Calculations on Mn8Sn [I4/mmm] (+1% uniaxial strain along [001]) with HSE06 yield a calculated VBM–CBM gap of 0.0 eV.
Calculations on C14H28CoN2O12 [P-1] with r2SCAN+U+rVV10 yield a calculated VBM–CBM gap of 2.3 eV.
Calculations on Hf2TiPt9 [P4/mmm] with r2SCAN yield a calculated VBM–CBM gap of 0.0 eV.
With HSE06, we obtain for PdAu6Sn [I4/mmm] a calculated VBM–CBM gap of 0.0 eV.
Calculations on the (010) face of YWO4 [Cmmm] (6.9 Å film) with PBEsol yield a calculated VBM–CBM gap of 0.0 eV.